First-principles data

With r2SCAN with HSE06 band edges, we obtain for a samarium dopant on a scandium site in Ba3Sc4O9 (No. 166) (6c position, (x, y, z) = (0, 0, 0.16)) (remark: further charges may be stable; 4f levels left out) an E(0/−) - E_VBM of 4.49 eV and an E_CBM - E(0/−) of 0.46 eV. With HSE06 hybrid DFT, we obtain for a chlorine dopant on an oxygen site in KAu(IO3)4 (No. 5) (4c position, (x, y, z) = (0.12, 0.82, 0.4)) an E(+/0) - E_VBM of 2.72 eV, an E_CBM - E(+/0) of 1.02 eV, an E(0/−) - E_VBM of 2.94 eV and an E_CBM - E(0/−) of 0.80 eV. With r2SCAN with HSE06 band edges, we obtain for a vacancy on the antimony sublattice in α-NaSbS2 (remark: further charges may be stable) an E(+/3−) - E_VBM of 0.39 eV and an E_CBM - E(+/3−) of 1.18 eV. With HSE06 hybrid DFT, we obtain for Si vacancy in La2Ti2SiO9 (C2/m) an E(0/−) - E_VBM of 1.93 eV and an E_CBM - E(0/−) of 2.32 eV. With HSE06 hybrid DFT, we obtain for a vacancy on the nitrogen sublattice in Sr2PO3N (No. 62) an E(2+/+) - E_VBM of 0.38 eV and an E_CBM - E(2+/+) of 4.87 eV. With r2SCAN with HSE06 band edges, we obtain for a cobalt dopant on a palladium site in Ba2CaPd3O6 (No. 69) (on the 8g position, fractional coordinates 0.33, 0, 0) (remark: further charges may be stable) an E(+/0) - E_VBM of 1.40 eV, an E_CBM - E(+/0) of 1.66 eV and an E(0/−) - E_VBM of 2.57 eV. With r2SCAN with HSE06 band edges, we obtain for a copper-on-calcium antisite defect in CaCuP (No. 194) an E(0/−) - E_VBM of 0.01 eV and an E_CBM - E(0/−) of 0.40 eV. With HSE06 hybrid DFT, we obtain for F on O's site in V2O5 (Pnma) (site 4c at 0.29 0.25 0.88) an E(+/0) - E_VBM of 2.51 eV and an E_CBM - E(+/0) of 1.05 eV. Calculations on an antimony-on-calcium antisite defect in Ca2Sb2S5 (No. 14) (Wyck. 4e, frac. coords [0.11, 0.22, 0.31]) with HSE06 hybrid DFT yield an E(+/0) - E_VBM of 1.69 eV, an E_CBM - E(+/0) of 0.45 eV, an E(0/−) - E_VBM of 1.69 eV, an E_CBM - E(0/−) of 0.45 eV, an E(−/3−) - E_VBM of 2.10 eV and an E_CBM - E(−/3−) of 0.04 eV. With HSE06 hybrid DFT, we obtain for Mn on Cd's site in HgCd3Cl8 (R-3m) an E(+/0) - E_VBM of 0.81 eV, an E_CBM - E(+/0) of 2.97 eV, an E(0/2−) - E_VBM of 3.68 eV and an E_CBM - E(0/2−) of 0.10 eV. With HSE06 hybrid DFT, we obtain for Tl on Pb's site in Pb5ZrTi4O15 (Cmm2) (site 2a at 0 0 0) an E(+/−) - E_VBM of 0.66 eV and an E_CBM - E(+/−) of 2.54 eV. Calculations on a tin dopant on a bismuth site in Rb3Ac2BiS6 (No. 12) with HSE06 hybrid DFT yield an E(+/−) - E_VBM of 1.58 eV and an E_CBM - E(+/−) of 2.18 eV. Calculations on a sulfur dopant on an oxygen site neighboring interstitial hydrogen in monoclinic HfO2 (No. 14) with r2SCAN meta-GGA (remark: S_O–H_i(+5) may not be converged; a level of S_O–H_i may be missing) yield an E(5+/3+) - E_VBM of 0.43 eV. Calculations on Al on Si's site in Ca4MgSi2N6 (Fddd) with HSE06 hybrid DFT (remark: further charges may be stable) yield an E(0/−) - E_VBM of 0.35 eV and an E_CBM - E(0/−) of 3.30 eV. With HSE06 hybrid DFT, we obtain for interstitial cesium in CsMgH3 (No. 166) (remark: further charges may be stable) an E(+/0) - E_VBM of 3.59 eV and an E_CBM - E(+/0) of 0.09 eV. With HSE06 hybrid DFT, we obtain for a nickel dopant on a magnesium site in CuMg2InS4 (No. 121) (remark: further charges may be stable) an E(0/−) - E_VBM of 1.99 eV and an E_CBM - E(0/−) of 0.41 eV. Calculations on a carbon dopant on a boron site neighboring an oxygen dopant on a nitrogen site in BN (No. 216) with HSE06 hybrid DFT (remark: C_B–O_N(-3) has rearranged away from the named sites; some electrons of C_B–O_N(-3) may be the host's own) yield an E(−/3−) - E_VBM of 5.76 eV and an E_CBM - E(−/3−) of 0.03 eV. Calculations on a zinc-on-sodium antisite defect in NaZnP (No. 129) with r2SCAN with HSE06 band edges (remark: further charges may be stable) yield an E(+/−) - E_VBM of 0.99 eV and an E_CBM - E(+/−) of 0.78 eV. With HSE06 hybrid DFT, we obtain for Te on Al's site in AgAl3As2Te2 (P-4m2) (site 2f at 0.5 0.5 0.28) an E(+/0) - E_VBM of 0.33 eV, an E_CBM - E(+/0) of 1.20 eV, an E(0/−) - E_VBM of 0.44 eV, an E_CBM - E(0/−) of 1.10 eV, an E(−/2−) - E_VBM of 1.38 eV and an E_CBM - E(−/2−) of 0.16 eV. With DD-RSH-CAM, we obtain for In on Cd's site in CdZnGe2P4 (I-4) an E(+/0) - E_VBM of 1.89 eV and an E_CBM - E(+/0) of 0.02 eV. Calculations on a carbon dopant on an oxygen site neighboring a calcium dopant on a zirconium site in monoclinic ZrO2 (No. 14) with r2SCAN meta-GGA (remark: the host may rearrange around C_O–Ca_Zr(+1)) yield an E(+/−) - E_VBM of 2.69 eV. With r2SCAN meta-GGA, we obtain for a hafnium dopant on an aluminum site neighboring an yttrium dopant on an aluminum site in 2H-AlN an E(+/0) - E_VBM of 3.95 eV and an E(0/−) - E_VBM of 4.58 eV. Calculations on H on O's site in ferroelectric LiNbO3 (R3c) with HSE06 hybrid DFT (remark: further charges may be stable) yield an E(+/0) - E_VBM of 4.14 eV and an E_CBM - E(+/0) of 0.98 eV. With r2SCAN+rVV10 with HSE06 band edges, we obtain for a silicon dopant on an aluminum site in GaAlSb2 (No. 160) an E(+/0) - E_VBM of 1.04 eV and an E_CBM - E(+/0) of 0.01 eV. Calculations on a vacancy on the calcium sublattice in orthorhombic CaSiN2 (8c position, (x, y, z) = (0.24, 0.51, 0.57)) with r2SCAN with HSE06 band edges yield an E(−/2−) - E_VBM of 0.83 eV and an E_CBM - E(−/2−) of 3.91 eV. Calculations on an indium dopant on a cadmium site in CdZnTe2 (No. 160) with r2SCAN+rVV10 with HSE06 band edges (remark: further charges may be stable) yield an E(+/−) - E_VBM of 1.66 eV and an E_CBM - E(+/−) of 0.03 eV. With HSE06 hybrid DFT, we obtain for a zirconium dopant on a lanthanum site in a-LaAlO (atomic ratio La:Al:O = 20:20:60) (site-averaged) (remark: this method failed its lab check; a learned potential made the glass) an E(+/0) - E_VBM of 4.48 eV, an E_CBM - E(+/0) of 0.79 eV, an E(0/−) - E_VBM of 4.78 eV, an E_CBM - E(0/−) of 0.49 eV, an E(+/−) - E_VBM of 4.63 eV and an E_CBM - E(+/−) of 0.64 eV. With r2SCAN meta-GGA, we obtain for a lithium dopant on a gallium site neighboring a vacancy on the oxygen sublattice in monoclinic Ga2O3 an E(2+/+) - E_VBM of -0.08 eV, an E(+/0) - E_VBM of 0.24 eV and an E(0/2−) - E_VBM of 2.61 eV. Calculations on interstitial oxygen in MgS2O7 (No. 2) with HSE06 hybrid DFT yield an E(−/2−) - E_VBM of 3.18 eV and an E_CBM - E(−/2−) of 4.69 eV. Calculations on a cesium-on-erbium antisite defect in CsErZnSe3 (No. 63) with r2SCAN+rVV10 with HSE06 band edges (remark: further charges may be stable; 4f levels left out) yield an E(−/2−) - E_VBM of 1.24 eV and an E_CBM - E(−/2−) of 1.81 eV. With r2SCAN with HSE06 band edges, we obtain for a platinum dopant on a tantalum site in B-Ta2O5 an E(0/−) - E_VBM of 1.54 eV, an E_CBM - E(0/−) of 3.15 eV, an E(−/2−) - E_VBM of 3.69 eV and an E_CBM - E(−/2−) of 1.00 eV. Calculations on a nitrogen dopant on a selenium site neighboring a phosphorus dopant on a selenium site in 2H-WSe2 with HSE06 hybrid DFT yield an E(0/−) - E_VBM of 0.38 eV and an E_CBM - E(0/−) of 1.07 eV.